Simulation summary

TlBiMnF6 in P-31c by r2SCAN+U -> thallium electric field gradient (V_zz) -0.34 ×10²¹ V/m², EFG asymmetry parameter η at the Tl site 0.00, bismuth electric field gradient (V_zz) 12.4 ×10²¹ V/m², EFG asymmetry parameter η at the Bi site 0.00, magnitude of the Bi quadrupole coupling constant 126 MHz, highest Bi NQR frequency 21.1 MHz
ScTi2Ir3 in P4/mmm by r2SCAN -> scandium electric field gradient (V_zz) -2.52 ×10²¹ V/m², EFG asymmetry parameter η at the Sc site 0.00, magnitude of the Sc quadrupole coupling constant 13.4 MHz, highest Sc NQR frequency 2.87 MHz, titanium electric field gradient (V_zz) 0.60 ×10²¹ V/m², EFG asymmetry parameter η at the Ti site 0.00
BaZr(BO3)2 in R-3 by r2SCAN -> barium electric field gradient (V_zz) 2.98 ×10²¹ V/m², EFG asymmetry parameter η at the Ba site 0.00, magnitude of the Ba quadrupole coupling constant 17.0 MHz, highest Ba NQR frequency 8.49 MHz, zirconium electric field gradient (V_zz) -0.58 ×10²¹ V/m², EFG asymmetry parameter η at the Zr site 0.00
C8H8Cl2N4Zn in Ccce by r2SCAN+rVV10 -> zinc electric field gradient (V_zz) 0.71 ×10²¹ V/m², EFG asymmetry parameter η at the Zn site 0.12, magnitude of the Zn quadrupole coupling constant 2.09 MHz, highest Zn NQR frequency 0.625 MHz, nitrogen electric field gradient (V_zz) -8.18 ×10²¹ V/m², EFG asymmetry parameter η at the N site 0.48
hafnium tritelluride in Cmcm by r2SCAN+rVV10 -> hafnium electric field gradient (V_zz) 5.26 ×10²¹ V/m², EFG asymmetry parameter η at the Hf site 0.28, magnitude of the Hf quadrupole coupling constant 429 MHz, highest Hf NQR frequency 91.1 MHz
Ca3Ga2 in C2/c by r2SCAN -> gallium electric field gradient (V_zz) -4.49 ×10²¹ V/m², EFG asymmetry parameter η at the Ga site 0.89, magnitude of the Ga quadrupole coupling constant 18.6 MHz, highest Ga NQR frequency 10.5 MHz
SrTiIr2Al in I-4m2 by r2SCAN -> strontium electric field gradient (V_zz) 5.24 ×10²¹ V/m², EFG asymmetry parameter η at the Sr site 0.00, magnitude of the Sr quadrupole coupling constant 38.7 MHz, highest Sr NQR frequency 6.44 MHz, titanium electric field gradient (V_zz) 2.53 ×10²¹ V/m², EFG asymmetry parameter η at the Ti site 0.00
RbLa2CuSe4 in Cmcm by r2SCAN+rVV10 -> rubidium electric field gradient (V_zz) -1.28 ×10²¹ V/m², EFG asymmetry parameter η at the Rb site 0.70, magnitude of the Rb quadrupole coupling constant 4.12 MHz, highest Rb NQR frequency 2.22 MHz, lanthanum electric field gradient (V_zz) 1.16 ×10²¹ V/m², EFG asymmetry parameter η at the La site 0.04
Zn5Ga in P4/mmm by r2SCAN -> gallium electric field gradient (V_zz) 1.68 ×10²¹ V/m², EFG asymmetry parameter η at the Ga site 0.00, magnitude of the Ga quadrupole coupling constant 6.93 MHz, highest Ga NQR frequency 3.47 MHz
TlFe2PdCl8 in C2/m by r2SCAN+U+rVV10 -> thallium electric field gradient (V_zz) -8.94 ×10²¹ V/m², EFG asymmetry parameter η at the Tl site 0.10, iron electric field gradient (V_zz) 4.25 ×10²¹ V/m², EFG asymmetry parameter η at the Fe site 0.46
Bi4Mg(P2O7)4 in P1 by r2SCAN -> magnesium electric field gradient (V_zz) 2.79 ×10²¹ V/m², EFG asymmetry parameter η at the Mg site 0.21, magnitude of the Mg quadrupole coupling constant 13.4 MHz, highest Mg NQR frequency 3.99 MHz
Sr2PaScSb4 in P2/m by r2SCAN+rVV10 -> scandium electric field gradient (V_zz) 0.087 ×10²¹ V/m², EFG asymmetry parameter η at the Sc site 0.84, magnitude of the Sc quadrupole coupling constant 0.464 MHz, highest Sc NQR frequency 0.092 MHz